PBEsol+D3(BJ) gives orthorhombic BaSrCa2O4 (Cmmm) a m_h* (harmonic average over directions) of 0.971 m0 and a highest Gamma-point phonon wavenumber of the calculated cell of 503.6 1/cm.

r2SCAN predicts that tetragonal Sc4NbZn5 (P4/mmm) has a plasma frequency of 3.43 eV, a √⟨v_F²⟩ of 3.51 ×10⁵ m/s, a resistivity–mean free path product (ρλ) of 15.6 ×10⁻¹⁶ Ω m², a lowest free-carrier plasma energy of 3.23 eV, an ω_p,max of 3.53 eV and a ρλ along the most favorable axis of 14.8 ×10⁻¹⁶ Ω m².

r2SCAN+rVV10 gives Mg5SiP2 (C2/c) a theoretical density of 2.03 g/cm^3, an energy above the lowest-energy combination of other phases of 29 meV atom⁻¹ and an E_coh per atom of 3.18 eV per atom.

r2SCAN gives the (010) surface of orthorhombic CaYCuSe2S (Cmcm) (terminated by Ca over 2 Se) a surface formation energy of 0.60 J/m².

HSE06 + SOC gives holes in monoclinic Sc2SnTe4 (C2/m) a Seebeck coefficient α for a doping density of 1e+18/cm³ at 600 K of -5 μV/K, a Seebeck coefficient α for a doping density of 1e+19/cm³ at 600 K of 235 μV/K and a Seebeck coefficient α for a doping density of 1e+20/cm³ at 600 K of 122 μV/K.

r2SCAN gives monoclinic Ce2SbS5Br (P21/c) an average QTAIM atomic volume of Ce of 20.2 Å^3, an average QTAIM atomic volume of Sb of 22.1 Å^3, an average QTAIM atomic volume of S of 25.3 Å^3 and an average QTAIM atomic volume of Br of 31.0 Å^3.

PBEsol+D3 predicts that Cd3Te2Cl2 (I213) (remark: without LO-TO splitting) has a top zone-centre optical mode of 210 1/cm.

r2SCAN gives orthorhombic Rh3Au2In8 (Cmmm) a formation energy per atom of -0.39 eV per atom.

r2SCAN predicts that UNF (P4/nmm) has an energy above hull (E_hull) of 0.0 meV atom⁻¹, an E_coh per atom of 6.48 eV per atom, a theoretical density of 10.2 g/cm^3 and a ΔE_f with SOC of -2.775 eV per atom. When UNF (tetragonal) is measured, the density is 10.01 g/cm³ (powder, X-ray density).

r2SCAN gives LiNbN2 (Pnma) an average volume per atom of 11.8 Å^3/atom.

r2SCAN+rVV10 gives CsKHg2SbAs (P3m1) a nearest-neighbour bond length d(Hg–As) of 2.72 angstrom, a nearest-neighbour bond length d(Hg–Sb) of 2.73 angstrom, a nearest-neighbour bond length d(K–Hg) of 3.54 angstrom and a nearest-neighbour bond length d(Cs–As) of 3.85 angstrom.

PBEsol gives Cs3KH4O4 (P1) (remark: doubtful: it relaxed to a cell whose proportions differ from the given one's by over 8%) a formation energy per atom of -1.35 eV per atom.

HSE06 predicts that tetragonal Hf2Pt2SnGe (I-42d) has a calculated E_gap of 1.34 eV.

r2SCAN gives the (100) surface of monoclinic MgAlO(PO4) (P21/c) (terminated by Mg over O) a calculated E_g(surface) of 4.28 eV.

r2SCAN+rVV10 gives cubic Hg3Te2Cl2 (I213) a vib. free energy (50 K) of 14 meV atom⁻¹, a vib. free energy (100 K) of 3 meV atom⁻¹, a vib. free energy (200 K) of -34 meV atom⁻¹, a vib. free energy (298 K) of -82 meV atom⁻¹, a vib. free energy (600 K) of -275 meV atom⁻¹ and a vib. free energy (1000 K) of -591 meV atom⁻¹.

r2SCAN gives orthorhombic Sc2InIrO8 (Cmmm) a reflectivity (450 nm) of 25 %, a reflectivity (550 nm) of 38 %, a reflectivity (633 nm) of 38 % and a reflectivity (650 nm) of 37 %.